Calculated properties

In the lab, PbTe (Fm-3m) shows a hole mass of 0.14 m_e (halite, density-of-states). According to HSE06 with spin-orbit coupling where it matters, averaged at 300 K, over all directions, B1 PbTe has a direction-averaged hole mass from HSE06 of 0.06 m₀.
According to hybrid DFT (HSE06), MgIn2SnAs4 (space group I-42m) (pressurized to 1 GPa) has a lowest ω_opt(Γ) (< 0 if imaginary) of 60.09 cm-1.
At the DFT (r2SCAN) level, Mg4Cd2TeSe5 (space group P1) (uniaxial [001] strain of +2%) shows a lowest ω_opt(Γ) (< 0 if imaginary) of 42.58 cm-1, an ε∞ (isotropic average) of 5.006 and a static refractive index n(0) averaged over directions of 2.237.
At the DFT (r2SCAN) level, La4NiIn (space group C2/c) shows a heat of formation of -0.30 eV atom⁻¹.
At the r²SCAN+U level, Ni2PdF6 (space group P-31m) (absolute temperature 300 K) shows a 3rd-order/2nd-order force ratio in percent for thermal displacements with classical statistics of 21, a percent of heat-carrying phonon scattering due to four-phonon processes of 7 and a Wigner coherence term as a percentage of total κL of 2.
In the lab, Ni2P (hexagonal, P-62m) shows a formation enthalpy of -184.9 kJ/mol (298 K). At the RPA@r²SCAN level, Ni2P (space group Fm-3m) shows a heat of formation of -0.39 eV atom⁻¹.
According to DFT (r2SCAN), LiAgPb2S3 (space group Cm) has an aggregate shear-wave velocity VS of 1.533 km s⁻¹ and a Debye temperature ΘD from the average sound velocity of 176.4 K.
At the DFT (r2SCAN) level, Ag3Mg2SbO6 (space group P3112) shows a maximum Pockels coefficient r_max of 0.00 pm/V, a maximum electro-optic figure of merit n³r of 0.02 pm/V and a highest n³r normalized by the relative permittivity in the field direction of 0.00 pm/V.
At the DD-RSH-CAM level, the point defect Li(Zn) in ordered Mg0.5Cd0.25Zn0.25O (space group I-42m) (remark: further charges may be stable) shows a (0/1-) thermodynamic transition level above the valence band edge of 2.20 eV and a (0/1-) thermodynamic transition level below the conduction band edge of 2.36 eV.
According to r²SCAN+U, CuMg2Nb2O8 (space group C2/c) has an energy above the convex hull of 53 meV per atom and a calculated density of 4.91 g/cc.
According to DFT (r2SCAN), FeNi15Al4 (space group P4/mmm) has a magnetisation μ0M of 0.48 T and a spin polarization ratio at the Fermi level of -54 %.
According to DFT (r2SCAN), RbAlAs2O7 (space group P-1) has a strongest infrared line wavenumber of 911 cm-1, an integrated IR intensity (strongest peak) of 951 km/mol, a total IR intensity of 6419 km/mol and a maximum polar-mode LO frequency ωLO of 998 cm-1.
At the r²SCAN+rVV10 level, ZnH8C6O4 (space group P-1) shows a shear modulus of 11 GPa and an E-modulus of 27 GPa.
According to r²SCAN+rVV10, Tl2SrTe2 (space group R-3m) has a mean atomic volume of 36.0 Å^3/atom.
At the DFT (r2SCAN) level, CdBO2(OH) (space group P21/c) shows a H–O nearest-neighbor distance of 1.01 angstrom, a B–O nearest-neighbor distance of 1.36 angstrom and a Cd–O nearest-neighbor distance of 2.28 angstrom.
According to hybrid DFT (HSE06), Li2NiGaO4 (space group P2/m) has a maximum absolute local magnetic moment on Ni (atomic-sphere integration) of 0.87 Bohr magnetons.